AgScSe₂ in #160; r2SCAN; unit cell volume (hexagonal axes, Z = 3) 285.5 Å³; volume per atom 23.79 Å³
Y₃Sc₄Rh₆B₈ in #191; r2SCAN; volume of the unit cell (Z = 1) 285.8 Å³; volume per atom 13.61 Å³